{"compound": "Ni₅GaP₂", "space_group": "Immm", "method": "DFT-r2SCAN", "convex hull distance ΔE_hull [meV atom⁻¹]": 59, "crystal binding energy relative to isolated atoms [eV per atom]": 4.55, "density of states at the Fermi energy [per eV per atom]": 0.55, "γ_bare [mJ/(mol K²)]": 10.48, "ρ [g cm⁻³]": 7.49}
{"compound": "CaMg2La", "space_group": "Fm-3m", "method": "PET-OMAD-S (machine-learned potential)", "softest optical mode frequency at q = 0 (negative if unstable) [cm^-1]": 137.3, "mean coefficient of linear thermal expansion at T = 300 K [ppm/°C]": 17.68, "Grüneisen parameter at 300 K": 1.212, "Cp (300 K) [J/(mol K)]": 97.88, "entropy at 298.15 K [J/(mol K)]": 154.36}
{"compound": "Hf₂ZrN", "space_group": "Cmmm", "method": "DFT-r2SCAN", "vibrational contribution to the entropy at 50 K [J/(mol K)]": 10.0, "vibrational contribution to the entropy at 100 K [J/(mol K)]": 37.2, "vibrational contribution to the entropy at 200 K [J/(mol K)]": 83.2, "vibrational contribution to the entropy at 298 K [J/(mol K)]": 116.4, "vibrational contribution to the entropy at 600 K [J/(mol K)]": 180.8, "vibrational contribution to the entropy at 1000 K [J/(mol K)]": 230.8}
{"compound": "gallium antimonide (GaSb)", "method": "PET-OMAD-S (machine-learned potential)", "mean coefficient of linear thermal expansion at T = 300 K [ppm/°C]": 6.458, "Grüneisen parameter at 300 K": 0.668, "Cp (300 K) [J/(mol K)]": 47.86, "entropy at 298.15 K [J/(mol K)]": 78.82, "measured": "linear thermal expansion coefficient 6.1 10⁻⁶/K (cubic, single crystal, 300 K), Grüneisen parameter 0.75 (high-temperature value, thermal expansion), heat capacity 48.5 J/(mol K) (298.15 K), standard entropy 76.1 J/(mol K) (298 K)"}
{"compound": "Ni5Pt4Cu", "space_group": "C2/m", "method": "DFT-r2SCAN", "convex hull distance ΔE_hull [meV atom⁻¹]": 20, "crystal binding energy relative to isolated atoms [eV per atom]": 5.09, "density of states at the Fermi energy [per eV per atom]": 0.89, "γ_bare [mJ/(mol K²)]": 21.1, "ρ [g cm⁻³]": 14.81, "formation energy with SOC [eV per atom]": -0.099}
{"compound": "V₂Ni₃Si", "space_group": "P6₃/mmc", "system": "double counting: fixed, bands: pbesol, kelvin: 600", "method": "PBEsol+DMFT at 600 K with a fixed double counting", "magnetic-ion contribution to the states at the poorer edge of the DMFT gap (0 if there is no gap or a wide band sets it) [%]": 0.00, "electronic heat capacity coefficient by DMFT [mJ/(mol K²)]": 52.2}
{"compound": "Pd₄Cu₅Al", "space_group": "P-1", "method": "DFT-r2SCAN", "convex hull distance ΔE_hull [meV atom⁻¹]": 30, "crystal binding energy relative to isolated atoms [eV per atom]": 4.26, "density of states at the Fermi energy [per eV per atom]": 0.26, "γ_bare [mJ/(mol K²)]": 6.1, "ρ [g cm⁻³]": 9.80}
{"compound": "AlB2-type niobium diboride", "space_group": "P6/mmm", "system": "spin-orbit: if heavy", "method": "r²SCAN with the coupling to phonons", "Sommerfeld coefficient γ (r2SCAN, SOC-corrected where applicable) [mJ/(mol K²)]": 4.24, "measured": "Sommerfeld coefficient 2.361 mJ/(mol K²)"}
{"compound": "Ru5Ni3", "space_group": "Im-3m", "method": "PBEsol+DMFT", "Sommerfeld coefficient [mJ/(mol K²)]": 45.320}
{"compound": "Ti₂FeNiIr₂Ga₂", "space_group": "P-4m2", "method": "DFT-r2SCAN", "convex hull distance ΔE_hull [meV atom⁻¹]": 31, "crystal binding energy relative to isolated atoms [eV per atom]": 5.48, "density of states at the Fermi energy [per eV per atom]": 0.45, "γ_bare [mJ/(mol K²)]": 8.56, "ρ [g cm⁻³]": 11.26, "formation energy with SOC [eV per atom]": -0.649}
{"compound": "CaPdAgIn", "space_group": "F-43m", "method": "DFT-r2SCAN", "convex hull distance ΔE_hull [meV atom⁻¹]": 89, "crystal binding energy relative to isolated atoms [eV per atom]": 3.35, "density of states at the Fermi energy [per eV per atom]": 0.40, "γ_bare [mJ/(mol K²)]": 3.76, "ρ [g cm⁻³]": 7.59}
{"compound": "ZnCN2", "space_group": "I-42d", "method": "r²SCAN, harmonic, at constant volume", "harmonic heat capacity C_V at 298 K (r2SCAN) [J/(mol K)]": 65.6}
{"compound": "PdCoNi₄", "space_group": "Pmmm", "method": "PBEsol+DMFT", "Sommerfeld coefficient [mJ/(mol K²)]": 131.70}
{"compound": "CaHf₂F₁₁", "space_group": "Ibam", "method": "DFT-r2SCAN", "convex hull distance ΔE_hull [meV atom⁻¹]": 93, "crystal binding energy relative to isolated atoms [eV per atom]": 5.49, "density of states at the Fermi energy [per eV per atom]": 0.73, "γ_bare [mJ/(mol K²)]": 24.1, "ρ [g cm⁻³]": 4.82, "formation energy with SOC [eV per atom]": -3.743}
{"compound": "VSn₂S₄Se₂", "space_group": "C2/m", "method": "PBEsol+DMFT", "Sommerfeld coefficient [mJ/(mol K²)]": 28.935}
{"compound": "FeIr2", "space_group": "C2/m", "method": "PBEsol+DMFT", "remark": "not the ground state", "Sommerfeld coefficient [mJ/(mol K²)]": 25.383}